Formula; Symmetry; Theory; Result
Sr5CaFe4O12; Amm2; r2SCAN+U; "unit cell volume 600.6 Å³; number of formula units Z 2"
Mg2Hg2PbGe3As8; C2; PBEsol; volume of the unit cell (32 atoms) 831.5 Å³
ordered Sn0.5Ge0.5O2; Cmmm; r2SCAN; unit-cell volume (12 atoms) 128.0 Å³
B2NSb; P-6m2; rev-vdW-DF2; "unit cell volume 62.29 Å³; number of formula units Z 1; volume per atom 15.57 Å³"
Pt3Ge2; Cmcm; PET-OMat-S (machine-learned potential); "cell volume V 331.7 Å³; number of atoms in the cell 20"
Sr3CrN3; P6_3/m; r2SCAN; "cell volume 273.7 Å³; number of formula units Z 2"
HfPTe; Immm; MACE-MPA-0 (machine-learned potential); conventional cell volume (Z = 4) 274.5 Å³
InB2; P6/mmm; r2SCAN; volume of the conventional unit cell (Z = 1) 35.38 Å³
LiFeV(PO4)2F2; P1; r2SCAN+U; volume of the conventional unit cell (Z = 1) 171.0 Å³
Ti3Pd2Ni2P4; Pm; MACE-MPA-0 (machine-learned potential); conventional cell volume (11 atoms) 159.0 Å³
gallium antimonide (GaSb); -; PET-OMAD-S (machine-learned potential); "volume of the unit cell 228.1 Å³; number of formula units Z 4"
NaLiZnSe2; C2/m; r2SCAN; "unit cell volume (Z = 4) 443.2 Å³; volume per atom 22.16 Å³"
Na3Mn2ZrSe6; C2/m; r2SCAN; "cell volume V (Z = 2) 539.5 Å³; volume per atom 22.48 Å³"
CsLuMnO3; Cmcm; r2SCAN+U; "unit cell volume 448.1 Å³; number of atoms in the cell 24; volume per atom 18.67 Å³"
RbAgH3; I4/mmm; r2SCAN; volume of the unit cell (20 atoms) 313.0 Å³
Eu3Zn2Ga; P4/mmm; PET-OMat-S (machine-learned potential); "unit cell volume 158.8 Å³; number of formula units Z 1; volume per atom 26.46 Å³"
IrSn3Pb; Aem2; PBEsol; "conventional cell volume 468.6 Å³; number of formula units Z 4; volume per atom 23.43 Å³"
RuNiCo6; Pmm2; MACE-MPA-0 (machine-learned potential); "unit-cell volume (8 atoms) 90.59 Å³; volume per atom 11.32 Å³"
Cu7PtIn; Imm2; r2SCAN; "unit-cell volume 234.0 Å³; number of atoms in the cell 18"
Ga3YN4; Amm2; PBEsol; "volume of the unit cell 207.1 Å³; number of formula units Z 2; volume per atom 12.94 Å³"
FePd3Au; Cmcm; r2SCAN; "unit cell volume (Z = 4) 300.3 Å³; volume per atom 15.01 Å³"
La2ScAu; P4mm; LDA; volume of the conventional unit cell (Z = 1) 101.6 Å³
PbMgTeO6; P-31c; r2SCAN; "cell volume V (18 atoms) 212.2 Å³; volume per atom 11.79 Å³"
NaCaYF6; P3; HSE06; "unit cell volume 110.7 Å³; number of formula units Z 1; volume per atom 12.30 Å³"
ordered GaP0.4As0.6; R3m; PBEsol; "cell volume (hexagonal axes, 30 atoms) 648.1 Å³; volume per atom 21.60 Å³"
BN; P-6m2; r2SCAN+rVV10; cell volume (4 atoms) 35.24 Å³
HfWSe2Te2; P-6m2; BEEF-vdW; "volume of the conventional unit cell 157.8 Å³; number of formula units Z 1"
In4GeAs3; I-42m; r2SCAN+rVV10; cell volume V (16 atoms) 452.3 Å³
Mo12CrSi23; P1; r2SCAN; "conventional cell volume 482.4 Å³; number of atoms in the cell 36"
RbBeAs; P6_3/mmc; PET-OMAD-S (machine-learned potential); volume of the conventional unit cell (6 atoms) 142.5 Å³
SnSiO4; P2; PET-OMat-S (machine-learned potential); "conventional cell volume 285.0 Å³; number of atoms in the cell 18"
Ba3Lu2O5Te; P4/mmm; PBEsol; unit-cell volume (Z = 1) 217.9 Å³